When CsRb2F3 in Immm is calculated with r2SCAN meta-GGA, the mean atomic volume is 24.0 Å^3/atom.

When Pr3Si2S8Cl in C2/c, #15 is calculated with r2SCAN meta-GGA, the EFG tensor eigenvalue V_zz for Si is -0.86 ×10²¹ V/m², the (V_xx − V_yy)/V_zz at the Si site is 0.10, the EFG tensor eigenvalue V_zz for Cl is -6.11 ×10²¹ V/m², the (V_xx − V_yy)/V_zz at the Cl site is 0.02, the magnitude of the Cl quadrupole coupling constant is 12.1 MHz and the highest nuclear quadrupole resonance frequency of chlorine is 6.04 MHz.

When trigonal HfS2(0001) on a hexagonal WSe2(0001) substrate is calculated with r²SCAN+rVV10 with HSE06 band edges, the VBM of HfS2 relative to WSe2 is -1.81 eV and the CBM of HfS2 relative to WSe2 is -1.38 eV.

When a fluorine dopant on an oxygen site (FO) in cordierite (Al4Mg2Si5O18) (8l Wyckoff site, x = 0.25, y = 0.54, z = 0) is calculated with HSE06 hybrid DFT, the (+1/-1) CTL above the VBM is 5.14 eV and the (+1/-1) CTL below the CBM is 1.59 eV.

When BaCaTe4 in P4/nbm is calculated with r²SCAN+rVV10, the hole effective mass m_h* in the (001) plane is 0.27 m_0 and the m_h* along c is 1.8 m_0.

When NiTlCsI4 in P21/m, #11 is calculated with r²SCAN+U+rVV10, the Cs 5p electron count per atom (filled states) is 6.0, the centre of gravity of the occupied Cs 5p states with respect to the top of the valence band is -7.52 eV, the Tl 6s electron count per atom (filled states) is 2.0, the centre of gravity of the occupied Tl 6s states with respect to the top of the valence band is -3.86 eV, the Tl 6p electron count per atom (filled states) is 0.9 and the Ni 3d electron count per atom (filled states) is 8.4.

When NbCs3Cl8 in P63mc, #186 is calculated with r²SCAN+rVV10, the energy above the convex hull is 46 meV atom⁻¹, the cohesion energy is 3.61 eV/atom and the calculated density is 3.32 g/cc.

We ran r2SCAN meta-GGA on Al2Ir2Co2TiHf in P-4m2, #115 and found that its logarithmic volume derivative of the magnetic moment is 1.14 and its bulk modulus −V(∂P/∂V) is 202 GPa.

When Ga7Zn5La in C2, #5 is calculated with r2SCAN meta-GGA, the a-axis lattice constant is 10.58 Å, the cell parameter along the b axis is 8.980 Å and the unit cell dimension c is 5.617 Å.

We ran r2SCAN meta-GGA on the (0 1 0) surface plane of Ca4PNSe in Cmcm, #63 (terminated by Ca over Ca and PSe, from the bulk band edges) and found that its CBM depth below vacuum is 2.06 eV.

When VSrNaO4 in P21/c, #14 is calculated with r2SCAN meta-GGA, the EFG tensor eigenvalue V_zz for Na is -0.57 ×10²¹ V/m², the (V_xx − V_yy)/V_zz at the Na site is 0.33, the magnitude of the Na quadrupole coupling constant is 1.44 MHz, the highest nuclear quadrupole resonance frequency of sodium is 0.735 MHz, the EFG tensor eigenvalue V_zz for Sr is 4.09 ×10²¹ V/m² and the (V_xx − V_yy)/V_zz at the Sr site is 0.61.

We ran r²SCAN+rVV10 on CuLaTeSe in P21/c, #14 and found that its calculated density is 6.86 g/cc, its energy above the lowest-energy combination of other phases is -10 meV atom⁻¹ and its cohesion energy is 4.81 eV/atom.

When SnGa2In in Fm-3m, #225 is calculated with MS-PBEl, the ΔE_f is 0.04 eV/atom.

When AlB2-type scandium diboride (uniaxially strained by +3% along [0001]) is calculated with DFT-LDA, the lowest optical phonon frequency at Γ (imaginary shown as negative) is 405.8 1/cm.

When SnGaAg2Te4 in Fmm2, #42 is calculated with r²SCAN+rVV10, the hyperbolic window width is 0.57 eV and the mean imaginary dielectric constant ε₂ due to interband transitions at wavelengths of 800 to 2500 nm is 4.1.

When a lithium dopant on a palladium site (LiPd) (site 2 of 2) in Sn2Ag3NiPd2 in Pm, #6 (1-in-8 replacement) is calculated with HSE06 hybrid DFT, the substitution energy E_sub is -0.05 eV.

We ran HSE06 hybrid DFT on GaIn2Br3 in Immm, #71 and found that its computed smallest direct band-gap energy E_g,dir is 1.61 eV and its computed E_g (with SOC) is 1.54 eV.

When Ni16Sr2Li in R3m, #160 is calculated with r2SCAN meta-GGA, the maximum local magnetic moment is 0.75 μ_B, the magnetisation μ_0M is 0.44 T, the absolute spin polarisation at the Fermi level is 72 % and the energy gain of the FM state over the most stable alternative spin configuration is 44 meV per magnetic atom.

We ran r2SCAN meta-GGA on amorphous Ni-B-Ta (30 at.% B and 20 at.% Ta, balance Ni) (remark: a learned potential made the glass) and found that its c_v (harmonic, 500 K) is 0.337 J/g·K and its c_v (harmonic, 600 K) is 0.344 J/g·K.

We ran r²SCAN+rVV10 with HSE06 band edges on a sulfur-on-selenium antisite defect (SSe) in Bi2Se2S in Pnma, #62 (Wyckoff position 4c at (0.22, 0.25, 0.3), growth conditions giving the defect its lowest formation energy) (remark: further charges may be stable) and found that its formation energy at the VBM for charge state +2 is -0.46 eV and its formation energy at the VBM for charge state 0 is 0.03 eV.

When a (100) film of Rh2InSn (about 9 Å thick ({110} on the underlying cubic axes), with Ga for the outermost In) is calculated with GGA-PBEsol, the density of states within about 0.2 eV of the Fermi energy is 0.597 states/eV per atom.

We ran r2SCAN meta-GGA on CuPtZrHf in Amm2, #38 and found that its Fermi-level DOS projected onto Hf 5d orbitals (per eV per Hf atom) is 0.72, its Fermi-level DOS projected onto Zr 4d orbitals (per eV per Zr atom) is 1.23, its Fermi-level DOS projected onto Pt 5d orbitals (per eV per Pt atom) is 0.16 and its Fermi-level DOS projected onto Cu 3d orbitals (per eV per Cu atom) is 0.14.

When InZrRh2 in I4/mmm, #139 is calculated with r2SCAN meta-GGA, the EFG tensor eigenvalue V_zz for In is -0.71 ×10²¹ V/m², the (V_xx − V_yy)/V_zz at the In site is 0.00, the magnitude of the In quadrupole coupling constant is 13.2 MHz and the highest nuclear quadrupole resonance frequency of indium is 2.19 MHz.

We ran GGA-PBEsol on an arsenic dopant on a selenium site (AsSe) in ordered BeSe0.25Te0.75 in P-4m2, #115 (1-in-8 replacement) and found that its substitution energy E_sub is 1.93 eV.